r²SCAN+U run on SrMgMn(PO₄)₂ (P1̄) finished: conventional cell volume (Z = 2) = 314.3 Å³, volume per atom = 12.09 Å³
r²SCAN+U run on CrTiF5 (C2/c) finished: conventional cell volume (Z = 4) = 387.8 Å³
r²SCAN+rVV10 run on TaNi₅ (Cmmm) finished: conventional cell volume = 136.5 Å³, number of formula units Z = 2
r²SCAN run on L12 LuPt₃ finished: conventional cell volume (Z = 1) = 66.52 Å³
r²SCAN run on alane (AlH₃) (Pm3̄m) finished: conventional cell volume = 38.84 Å³, number of formula units Z = 1
GGA-PBEsol run on stannite Cu₂CdSnTe₄ finished: conventional cell volume (Z = 2) = 471.9 Å³
rSCAN run on Hf₃Sb (Pm3̄m) finished: conventional cell volume = 84.98 Å³, number of atoms in the cell = 4
r²SCAN run on Cu₅SeS₃ (R3m) finished: conventional cell volume (hexagonal axes) = 457.1 Å³, number of formula units Z = 3
r²SCAN run on MgTaIr2 (Fm-3m) finished: conventional cell volume = 248.3 Å³, number of atoms in the cell = 16, volume per atom = 15.52 Å³
r²SCAN+rVV10 run on K2NaInI4 (P2/m) finished: conventional cell volume (Z = 1) = 322.0 Å³
PET-OMat-S (machine-learned potential) run on Pt7In (Fm-3m) finished: conventional cell volume (Z = 4) = 513.8 Å³, volume per atom = 16.06 Å³
DFT-LDA run on ordered MgAs₀.₅P₁.₅ (C2) finished: conventional cell volume = 258.2 Å³, number of atoms in the cell = 12
SevenNet-0 (machine-learned potential) run on Pd₃Te₃Se (Cm) (remark: doubtful: it relaxed to a cell whose proportions differ from the given one's by over 8%) finished: conventional cell volume (Z = 2) = 319.3 Å³, volume per atom = 22.81 Å³
SevenNet-0+D3(BJ) (machine-learned potential) run on CsRbBi₂F₈ (P2/m) finished: conventional cell volume = 229.1 Å³, number of atoms in the cell = 12
GGA-PBEsol run on K₄AuHCl₂ (P2/m) finished: conventional cell volume (Z = 1) = 244.2 Å³, volume per atom = 30.52 Å³
SevenNet-0 (machine-learned potential) run on TiNbSe₄ (C2/m) finished: conventional cell volume (24 atoms) = 636.3 Å³
GGA-PBEsol run on ScVIr₆ (P4/mmm) finished: conventional cell volume = 113.7 Å³, number of atoms in the cell = 8
HSE run on Cs₂KAuF₆ (Fm3̄m) finished: conventional cell volume = 820.4 Å³, number of atoms in the cell = 40, volume per atom = 20.51 Å³
rVV10 run on InAsSb2Se2Te4 (Pm) finished: conventional cell volume = 303.4 Å³, number of atoms in the cell = 10
r²SCAN+D3(BJ) run on Ta₂SnS₂Se₄ (P3m1) finished: conventional cell volume = 207.2 Å³, number of formula units Z = 1
r²SCAN run on hafnium pyrophosphate (HfP₂O₇) (Pa3̄) finished: conventional cell volume = 598.4 Å³, number of formula units Z = 4, volume per atom = 14.96 Å³
r²SCAN run on InSiP2N5 (P212121) finished: conventional cell volume (Z = 4) = 422.6 Å³, volume per atom = 11.74 Å³
r²SCAN run on Ba2Sb2O7 (Imma) finished: conventional cell volume (Z = 4) = 653.8 Å³
r²SCAN+rVV10 run on germanium monosulfide (GeS) (Amm2) finished: conventional cell volume (12 atoms) = 254.8 Å³
r²SCAN run on Y₅Ni₂IF (I4/mcm) finished: conventional cell volume (36 atoms) = 841.3 Å³, volume per atom = 23.37 Å³
PET-MAD-S 1.6 (machine-learned potential) run on Ag3BiGa2Se6 (I-4) finished: conventional cell volume (Z = 4) = 1306 Å³
r²SCAN run on La₃Sc (Imm2) finished: conventional cell volume = 275.0 Å³, number of formula units Z = 2, volume per atom = 34.38 Å³
r²SCAN run on La₂AgZn₃ (Fmmm) finished: conventional cell volume (Z = 8) = 1109 Å³
PBE0 run on Ga4In3N7 (R3m) finished: conventional cell volume (hexagonal axes, 42 atoms) = 549.3 Å³
PET-MAD-S 1.6+D3(BJ) (machine-learned potential) run on AlNbAs₂Br₂ (Pm) finished: conventional cell volume = 147.8 Å³, number of formula units Z = 1
r²SCAN run on Hf2Zr3Ge5 (Cmcm) finished: conventional cell volume = 740.4 Å³, number of atoms in the cell = 40, volume per atom = 18.51 Å³
GGA-PBEsol run on Te₂SeSO₈ (Cm) finished: conventional cell volume (24 atoms) = 360.8 Å³